Calculated properties

crystal, space group, functional, result
WTa2Al6O9, P321, r²SCAN, unit cell volume 1620 Å³; number of atoms in the cell 162
Cs2BaTe2O8, Cm, r²SCAN, unit cell volume 529.4 Å³; number of formula units Z 2
In2CdPd2, P-3m1, r²SCAN, unit cell volume 99.25 Å³; number of atoms in the cell 5
ZnMg2CdS3Se, Cm, LDA, unit cell volume (16 atoms) 363.0 Å³
Ta3As5, Cmcm, GGA-PBEsol, unit cell volume 591.5 Å³; number of atoms in the cell 32
hexagonal C40 titanium disilicide, -, r²SCAN, unit cell volume (Z = 3) 125.8 Å³
ScPdGa, P-6m2, r²SCAN, unit cell volume 52.10 Å³; number of atoms in the cell 3
VLaGeN, P4/nmm, PET-OMat-S (machine-learned potential), unit cell volume (Z = 2) 136.4 Å³